Calculated properties

SrLaBi (I4/mmm)
functional: DFT-r2SCAN
rigidity modulus: 23 GPa
modulus of elasticity in tension: 57 GPa

NaCuC2 (P4/mmm, no. 123)
functional: DFT-r2SCAN
mean onsite force constant of the sodium atoms: 34 N/m
mean onsite force constant of the copper atoms: 187 N/m
mean onsite force constant of the carbon atoms: 563 N/m

Rb3Cu2CoF9 (C2, no. 5)
functional: r2SCAN+U
net magnetization: 0.00 μ_B/atom

Na3FeIn2O6 (C2/m)
functional: r2SCAN+U
largest sphere-integrated spin magnetic moment: 4.05 μ_B

Mg2PdCu (P4/mmm, no. 123)
functional: DFT-r2SCAN
hyperbolic window width: 0.00 eV
mean ε2 over 800–2500 nm (interband only, no Drude term): 20

CuRhGeS4 (Imma)
functional: DFT-r2SCAN
energy above the hull (EAH): 0.0 meV atom⁻¹
E_coh per atom: 4.13 eV atom⁻¹
theoretical density: 5.05 g/cm³

Gd3GaO6 (Cmc21)
functional: DFT-r2SCAN
mass-specific heat capacity at room temperature: 0.320 J/g·K

KBaTa2O6 (Fm-3m, no. 225)
functional: DFT-HSE06
calculated Eg: 0.00 eV

Sr2CdNpO6 (P2_1/c, no. 14)
functional: DFT-r2SCAN
energy above the hull (EAH): 0.0 meV atom⁻¹
E_coh per atom: 5.49 eV atom⁻¹
theoretical density: 6.96 g/cm³
formation energy with SOC: -2.913 eV atom⁻¹

V3Mo2Au (P4/mmm, no. 123)
functional: DFT-r2SCAN
stiffness coefficient c11: 351 GPa
stiffness coefficient c12: 129 GPa
stiffness coefficient c13: 131 GPa
stiffness coefficient c33: 293 GPa
stiffness coefficient c44: 68.7 GPa
stiffness coefficient c66: 78.2 GPa

Sr2ScCrO6 (C2/m, no. 12)
functional: DFT-HSE06
calculated minimum direct band gap: 1.61 eV

PuGa2(10-10) surface (P6/mmm, no. 191), terminated by half a plane of Pu over Ga
functional: DFT-r2SCAN
work function φ: 2.90 eV

SrZnF4(001) [I4_1/a]/BST50(110) [I4mm] [perovskite (100)] heterojunction
functional: r2SCAN+rVV10 with HSE06 band edges
valence band offset ΔEv (positive if lower in the substrate): -1.63 eV
conduction band offset ΔEc (positive if lower in the substrate): 2.72 eV

GeSiO4 (P3_121, no. 152), O self-interstitial (O(i))
functional: DFT-HSE06
transition level ε(+/0) measured from the VBM: 1.48 eV
transition level ε(+/0) measured down from the CBM: 5.03 eV
transition level ε(0/−) measured from the VBM: 3.79 eV
transition level ε(0/−) measured down from the CBM: 2.71 eV
transition level ε(−/2−) measured from the VBM: 4.08 eV
transition level ε(−/2−) measured down from the CBM: 2.42 eV

InGa3O6 (Cm, no. 8)
functional: DFT-r2SCAN
m*_DOS,e: 0.25 m_e
hole density-of-states effective mass: 7.49 m_e
closest approach in energy of the next band to the lowest conduction band in the vicinity of the CBM: 3.64 eV
minimum directional electron effective mass: 0.25 m_e
m*e along the heaviest axis: 0.25 m_e
energy separation between the CBM and the opposite-spin conduction band edge: 0.00 eV

Mg2CuIn (P63/mmc)
functional: DFT-r2SCAN
remark: metallic, and in good metals electrons carry most of the heat
Pugh ratio (K/G): 2.06
longitudinal elastic wave velocity (vl): 4.55 km/s
shear sound velocity: 2.47 km/s
average elastic wave velocity vm: 2.75 km/s
Debye temperature θD: 306 K
amorphous limit of the lattice thermal conductivity: 0.74 W/(m K)

CaCuCl4 (P2_1/c, no. 14)
functional: r2SCAN+U+rVV10
volume: 24.0 A^3/atom

Ba2Mo3O10 (C2/m)
functional: r2SCAN+U
logarithmic volume derivative of the magnetic moment: 0.41
bulk modulus −V(∂P/∂V): 100 GPa

PdSnS (Pca2_1, no. 29)
functional: HSE06 + SOC
thermopower of the undoped material at room temperature assuming DOS-proportional scattering: -495 uV/K
thermopower of the undoped material at 600 K assuming DOS-proportional scattering: -261 uV/K
thermopower of the undoped material at 900 K assuming DOS-proportional scattering: -181 uV/K

RuNb3O10 (I4/mmm, no. 139), double counting: following, bands: pbesol, kelvin: 600
functional: PBEsol+DMFT at 600 K
smaller of the magnetic-ion shares of the valence and conduction band edge states in DMFT, taken as 0 when no gap exists or a wide band sets it: 0.00 %

Sc5AgS8 (F-43m, no. 216)
functional: B1WC
calculated minimum direct energy gap: 2.417 eV

YZnSbO (P4/nmm)
functional: DFT-r2SCAN
VB1–VB2 splitting: 0.00 eV

Er2Fe17C3 (R-3m, no. 166)
functional: DFT-r2SCAN
total moment (4f moments not included): 41.82 μB per formula unit
μ₀M (excl. 4f moments): 1.79 T
P(EF) in % without 4f magnetic moments: 38

Ba2PCl (R-3m, no. 166), p-type carriers
functional: HSE06 + SOC
(S²σ/τ)_max at room temperature: 19 ×10¹⁰ W/(m K² s)
(S²σ/τ)_max at T = 600 K: 21 ×10¹⁰ W/(m K² s)
(S²σ/τ)_max at T = 900 K: 23 ×10¹⁰ W/(m K² s)